When As2Se3 (010) (P2_1/c, monoclinic) is calculated with r2SCAN+rVV10, the surface energy is 0.18 J/m2.
When HfB12 (210) (Fm-3m, cubic) is calculated with r2SCAN+rVV10, the surface energy is 3.12 J/m2.
We ran r2SCAN+rVV10 on the (02-21) surface of TeO3 (R-3c) and found that its surface energy is 1.68 J/m2.
When Nb3Zn (111) (Pm-3n, cubic) is calculated with DFT (r2SCAN), the surface energy is 2.06 J/m2.
When PbB2O4 (110) (Pccn, orthorhombic) is calculated with DFT (r2SCAN), the surface energy is 0.14 J/m2.
When the (100) surface of La5SiTe4 (I4/m) (10.0 Å film) is calculated with DFT (r2SCAN), the surface energy is 0.80 J/m2.
We ran BEEF-vdW on IrRhZnSi (110) (F-43m, cubic) (10.4 Å slab) (remark: doubtful: it includes the strain energy of another functional's geometry) and found that its surface energy is 1.12 J/m2.
We ran DFT (r2SCAN) on Sc4Ti2C5 (001) (C2/m, monoclinic) and found that its surface energy is 1.51 J/m2.
When CaIr2O6 (0001) (P-31m, trigonal) (a half-occupied layer of Ca termination above 3 O) is calculated with DFT (r2SCAN), the surface energy is 0.88 J/m2.
When Au2AgZn4 (10-11) (R-3m, rhombohedral) (7.4 Å slab) is calculated with DFT (r2SCAN), the surface energy is 1.04 J/m2.
We ran DFT (r2SCAN) on Nb3Bi (100) (Pm-3n, cubic) (a half-occupied layer of Nb termination above Nb2Bi) and found that its surface energy is 1.87 J/m2.
We ran r2SCAN+U+rVV10 on sarcopside-type Ni3(PO4)2 (101) and found that its surface energy is 0.97 J/m2.
We ran r2SCAN+rVV10 on BiZr2O2 (103) (I4/mmm, tetragonal) and found that its surface energy is 1.17 J/m2.
When HfNiGe (331) (F-43m, cubic) (non-spin-polarized) is calculated with r2SCAN+rVV10 (remark: may be polar), the surface energy is 2.67 J/m2.
We ran DFT (r2SCAN) on TiCo2B4 (112) (Immm, orthorhombic) (non-spin-polarized) and found that its surface energy is 2.66 J/m2.
When In2Mo3O12 (010) (Pbcn, orthorhombic) (4 O termination above Mo and 2 Mo) is calculated with DFT (r2SCAN), the surface energy is 0.61 J/m2.